C$_{22}$H$_{10}$Cl$_{4}$N$_{2}$ (P-1, triclinic), external pressure of 1.5 GPa; optB88-vdW; electron effective mass 1.83 m₀
C$_{4}$H$_{6}$CuN$_{3}$ (I-42d, tetragonal); r2SCAN+rVV10; electron effective mass 2.80 m₀
RhPt$_{5}$ (P4/mmm, tetragonal); r2SCAN; lattice parameter a 2.766 Å; lattice constant c 11.78 Å; crystallographic density D$_{x}$ 19.86 g/cm³; avg. NN distance r$_{NN}$ 2.743 Å; mean separation ⟨d⟩ between rhodium and its 12 closest neighbors 2.735 Å
PtCo$_{3}$B$_{2}$ (Fmm2, orthorhombic), in the NiCo$_{3}$B$_{2}$ lattice; SOGGA; net magnetic moment μ 0.37 μB per atom
NbVCu$_{2}$Ge$_{4}$ (P4mm, tetragonal), Mo at the vanadium position, 1 out of 4; PBEsol; DOS within ~0.4 eV of E$_{F}$ 0.322 states/eV per atom
Y$_{4}$InN$_{5}$ (I4/m, tetragonal); r2SCAN; shear modulus G 110 GPa; elastic modulus 271 GPa
Ca$_{2}$NiGe (R3m, rhombohedral); r2SCAN+rVV10; density of electronic states at ε$_{F}$ 0.61 per eV per atom
C38H34Br2P2Pd (P-1); r2SCAN+rVV10; calculated band-gap energy 2.44 eV
Y$_{3}$Pd$_{2}$Au$_{3}$ (P-62m, hexagonal); r2SCAN; density of electronic states at ε$_{F}$ 0.62 per eV per atom
LaGa$_{2}$Al (Ama2, orthorhombic); r2SCAN; small-sphere absorption in water over the 400–700 nm range 14 μm²/μm³; small-sphere absorption in water over the 700–1350 nm range 3.2 μm²/μm³
DyNi4As2 (P4_2/mnm, tetragonal); r2SCAN; temperature coefficient of resistivity at room temperature 0.36 % per K; specific electrical resistance at 77 K 6.0 micro-ohm cm; 8 nm wire resistivity at room temperature along the best of three axes 34 micro-ohm cm; current-weighted average electron MFP ⟨ℓ⟩ at room temperature 4.7 nm; transport relaxation time τ$_{tr}$ (Drude model, 300 K) 15 fs; Wiedemann–Franz estimate of κ$_{e}$ at room temperature 18 W/(m K)
Gd$_{4}$Hf$_{3}$O$_{12}$ (P-1, triclinic); r2SCAN; E$_{hull}$ 15 meV/atom; cohesive energy of the solid 7.43 eV atom⁻¹; crystallographic density D$_{x}$ 8.83 g/cm³; formation energy per atom including spin-orbit coupling -3.780 eV atom⁻¹
MnFeSi (Pnma); HSE06; calculated band-gap energy 0.00 eV
CaPdF$_{4}$ (I4/mcm, tetragonal), Sr at the Ca position, 1 out of 4; vdW-DF-C09 (remark: doubtful: it includes the strain energy of another functional's geometry); energy of substitution -0.09 eV
In6PSb5 (C222), at 2 GPa; PET-OMat-S (machine-learned potential); lowest optical phonon frequency at Γ (imaginary shown as negative) 31.91 cm-1
AlGaS$_{2}$Se (Cmc2$_{1}$, orthorhombic); HSE06+D3; calculated band-gap energy 3.27 eV
TiW2Se2S4 (P3m1); r2SCAN+rVV10; volume 19.8 Å3/atom
Rb$_{5}$Pu$_{3}$O$_{12}$ (P-62m, hexagonal); r2SCAN; D(E$_{F}$) with spin-orbit interaction 0.27 per eV per atom
SrCaMgP$_{2}$ (Cmc2$_{1}$, orthorhombic), n-type conduction; HSE06+SOC; maximum S²σ/τ at room temperature 3.7 ×10¹⁰ W/(m K² s); maximum S²σ/τ at 600 K 11 ×10¹⁰ W/(m K² s); maximum S²σ/τ at 900 K 22 ×10¹⁰ W/(m K² s)
Ca$_{2}$HgPb (Fm-3m, cubic); r2SCAN; calculated band-gap energy 0.13 eV
SrTiGeO5 (C2/c); r2SCAN; first-order pressure coefficient of the electronic gap 29.7 meV/GPa; calculated band gap volume deformation potential -3.64 eV; modulus of hydrostatic compression 123 GPa
Na$_{3}$InCl$_{6}$ (R-3, rhombohedral), Te at the Cl position, 1 out of 18; SCAN (remark: doubtful: it includes the strain energy of another functional's geometry); energy of substitution 3.27 eV
Sr$_{2}$(O$_{2}$)F$_{2}$ (C2/m, monoclinic); r2SCAN; ratio of bulk to shear moduli (K/G) 2.27; v$_{l}$ 5.29 km s⁻¹; S-wave velocity V$_{S}$ 2.79 km s⁻¹; average speed of sound 3.12 km s⁻¹; Debye temperature θ$_{D}$ 372 K; amorphous limit of the lattice thermal conductivity 0.97 W/(m K)
RbBe2(BO3)F2 (R32), electrons; r2SCAN+SOC; maximum S²σ/τ at room temperature 3.1 ×10¹⁰ W/(m K² s); maximum S²σ/τ at 600 K 8.7 ×10¹⁰ W/(m K² s); maximum S²σ/τ at 900 K 16 ×10¹⁰ W/(m K² s)
Na$_{2}$V(SO$_{4}$)F$_{3}$ (P-1, triclinic); r2SCAN+U; per-atom electron population of the occupied V(3d) states 3.0; normalized first moment of the occupied V 3d projected density of states about the VBM -2.33 eV; per-atom electron population of the occupied S(3p) states 1.2; normalized first moment of the occupied S 3p projected density of states about the VBM -7.53 eV; per-atom electron population of the occupied O(2p) states 4.9; normalized first moment of the occupied O 2p projected density of states about the VBM -4.26 eV
La(SeO$_{4}$)Cl (C2/m, monoclinic); r2SCAN; E$_{hull}$ 0.0 meV/atom; cohesive energy of the solid 4.68 eV atom⁻¹; crystallographic density D$_{x}$ 4.13 g/cm³
C$_{24}$H$_{20}$CuN$_{14}$O$_{6}$ (P-1, triclinic); r2SCAN+rVV10; E$_{hull}$ 371 meV/atom; cohesive energy of the solid 4.95 eV atom⁻¹; crystallographic density D$_{x}$ 1.77 g/cm³
In$_{2}$Ga$_{3}$Sn (C2/c, monoclinic); r2SCAN; shortest Ga–Ga bond length 2.76 Å; nearest-neighbour In–Ga distance 2.87 Å; nearest-neighbour Ga–Sn distance 2.97 Å
Mn$_{3}$Ga (Fm-3m, cubic); PBEsol (remark: not the ground state); formation energy from the elements -0.01 eV atom⁻¹
BaCo$_{2}$Ge$_{2}$ (I4/mmm, tetragonal); r2SCAN; 1D u$_{rms}$(Ba) at 298 K 0.095 Å; 1D u$_{rms}$(Co) at 298 K 0.090 Å; 1D u$_{rms}$(Ge) at 298 K 0.091 Å
Na$_{3}$SbSe$_{3}$ (P2$_{1}$3, cubic); r2SCAN+rVV10; electric field gradient (EFG) V$_{zz}$ at antimony nuclei -19.8 ×10²¹ V/m²; Sb quadrupolar asymmetry parameter η$_{Q}$ 0.00; Sb quadrupolar coupling constant C$_{Q}$ (absolute value) 260 MHz; highest-frequency Sb NQR line 77.9 MHz; electric field gradient (EFG) V$_{zz}$ at selenium nuclei 30.4 ×10²¹ V/m²; Se quadrupolar asymmetry parameter η$_{Q}$ 0.12
Pb5S2SeTe2 (I4mm), +1% biaxial strain in the (110) plane; r2SCAN; volume 31.9 Å3/atom